Crystal  Space group  Method  Remark  Result
intermetallic Mg4In3Sn  P4/mmm, tetragonal  PET-OMat-S (machine-learned potential)  -  elastic constant C44 6.77 GPa; Poisson's ratio (Hill average) 0.390; longitudinal speed of sound in a polycrystal 3.360 km/s; transverse speed of sound in a polycrystal 1.425 km/s; elastic Debye temperature 167.0 K
intermetallic Mg5InZn  P4/mmm, tetragonal  SevenNet-0 (machine-learned potential)  -  elastic constant C44 11.67 GPa; Poisson's ratio (Hill average) 0.367; longitudinal speed of sound in a polycrystal 4.103 km/s; transverse speed of sound in a polycrystal 1.882 km/s; elastic Debye temperature 222.4 K
intermetallic Mn3Ni  P-6m2, hexagonal  MEAM (force field)  -  elastic constant C44 36.73 GPa; highest zone-centre vibration of the computed cell 243.0 cm⁻¹; Poisson's ratio (Hill average) 0.356; longitudinal speed of sound in a polycrystal 5.219 km/s; transverse speed of sound in a polycrystal 2.468 km/s; elastic Debye temperature 360.2 K
silver magnesium aluminum sulfide (AgMg2AlS4)  I-42m, tetragonal  PET-MAD-S 1.6 (machine-learned potential)  -  elastic constant C44 29.11 GPa; Poisson's ratio (Hill average) 0.351; longitudinal speed of sound in a polycrystal 5.546 km/s; transverse speed of sound in a polycrystal 2.655 km/s; elastic Debye temperature 317.2 K
ZnAuAgGeTe4  I-4, tetragonal  PET-MAD-S 1.6 (machine-learned potential)  -  elastic constant C44 23.09 GPa; Poisson's ratio (Hill average) 0.341; longitudinal speed of sound in a polycrystal 3.269 km/s; transverse speed of sound in a polycrystal 1.606 km/s; elastic Debye temperature 172.3 K
mercury zinc telluride (HgZn7Te8)  P3m1, trigonal  PET-MAD-S 1.6 (machine-learned potential)  -  elastic constant C44 19.26 GPa; Poisson's ratio (Hill average) 0.290; longitudinal speed of sound in a polycrystal 3.564 km/s; transverse speed of sound in a polycrystal 1.937 km/s; elastic Debye temperature 208.6 K
TaAg2Al3  P4mm  MACE-MPA-0 (machine-learned potential)  doubtful: the cell is unstable against strain in DFT  elastic constant C44 20.58 GPa; Poisson's ratio (Hill average) 0.388; longitudinal speed of sound in a polycrystal 4.278 km/s; transverse speed of sound in a polycrystal 1.833 km/s; elastic Debye temperature 242.1 K
Be2FrBO3F2  R32, rhombohedral  PET-MAD-S 1.6+D3(BJ) (machine-learned potential)  -  elastic constant C44 20.76 GPa; Poisson's ratio (Hill average) 0.273; longitudinal speed of sound in a polycrystal 5.060 km/s; transverse speed of sound in a polycrystal 2.829 km/s; elastic Debye temperature 388.5 K
intermetallic V3Mo2  R-3m, rhombohedral  PET-OMat-S (machine-learned potential)  -  elastic constant C44 68.85 GPa; Poisson's ratio (Hill average) 0.395; longitudinal speed of sound in a polycrystal 5.796 km/s; transverse speed of sound in a polycrystal 2.413 km/s; elastic Debye temperature 334.7 K
rubidium lithium titanium fluoride (RbLiTiF6)  P312, trigonal  PET-MAD-S 1.6 (machine-learned potential)  -  elastic constant C44 15.26 GPa; Poisson's ratio (Hill average) 0.300; longitudinal speed of sound in a polycrystal 4.019 km/s; transverse speed of sound in a polycrystal 2.147 km/s; elastic Debye temperature 284.4 K
Cs2AuBr  R-3m  SevenNet-0 (machine-learned potential)  -  elastic constant C44 4.88 GPa; Poisson's ratio (Hill average) 0.395; longitudinal speed of sound in a polycrystal 1.641 km/s; transverse speed of sound in a polycrystal 0.684 km/s; elastic Debye temperature 61.96 K
In6PAs4Sb  P3m1, trigonal  GGA-PBEsol  -  elastic constant C44 20.76 GPa; Poisson's ratio (Hill average) 0.303; Vickers hardness (empirical estimate) 3.708 GPa; longitudinal speed of sound in a polycrystal 3.974 km/s; transverse speed of sound in a polycrystal 2.113 km/s; elastic Debye temperature 229.6 K